compound	symmetry	functional	result
PtCoNi2Ge2Si2	Pm	PET-OMat-S (machine-learned potential)	unit cell volume 108.9 Å³; number of formula units Z 1; volume per atom 13.62 Å³
Sr2OCl2	Cmmm	r2SCAN meta-GGA	cell volume (10 atoms) 240.6 Å³
Sr2V2O7	C2/m	PET-MAD-S 1.6+D3(BJ) (machine-learned potential)	unit-cell volume (22 atoms) 357.2 Å³; volume per atom 16.24 Å³
Ag3Au2Zn	P4/mmm	BLYP	volume of the conventional unit cell 115.1 Å³; number of atoms in the cell 6
NpI3	Cmcm	r2SCAN+D3(BJ)	volume of the conventional unit cell 606.6 Å³; number of formula units Z 4
Cs2BaSn2Se4	C2/m	r2SCAN+rVV10	cell volume V (18 atoms) 641.9 Å³
YThTaO6	P1	HSE06 hybrid DFT	unit cell volume (Z = 1) 112.9 Å³; volume per atom 12.54 Å³
Mg3Be12Al2N12	P-31m	r2SCAN meta-GGA	cell volume (29 atoms) 215.2 Å³; volume per atom 7.420 Å³
CaZrBi2	C2/m	PET-OMAD-S (machine-learned potential)	unit cell volume (Z = 2) 231.4 Å³
KTlSiSe3	C2/m	r2SCAN meta-GGA	volume of the unit cell (24 atoms) 739.7 Å³
Zr3TiIn4Si6Te2	Amm2	r2SCAN meta-GGA	unit cell volume 662.7 Å³; number of formula units Z 2
BeNi2Si	P4/mmm	DFT (PBEsol)	volume of the unit cell (4 atoms) 39.19 Å³